According to r2SCAN+rVV10 with HSE06 band edges, a Se-on-Cd antisite in cubic MgCd3Se4 (P-43m, #215) has a zero phonon line (electron capture at charge +1) of 1.39 eV, a relaxation energy (electron capture at charge +1) of 0.60 eV, a mean phonon energy (electron capture at charge +1) of 20 meV, a classical barrier to nonradiative capture (electron capture at charge +1) of 0.26 eV, an emission peak if radiative (electron capture at charge +1) of 0.79 eV and an emission width at 300 K (electron capture at charge +1) of 0.42 eV. At the r2SCAN with HSE06 band edges level, Mg on the Al site in triclinic Ga3AlO6 (P-1, #2) (remark: further charges may be stable) shows a zero phonon line (electron capture at charge 0) of 3.35 eV, a relaxation energy (electron capture at charge 0) of 1.13 eV, a mean phonon energy (electron capture at charge 0) of 60 meV, a lower bound on the Huang Rhys factor (electron capture at charge 0) of 18.9, a classical barrier to nonradiative capture (electron capture at charge 0) of 1.08 eV and an emission peak if radiative (electron capture at charge 0) of 2.21 eV.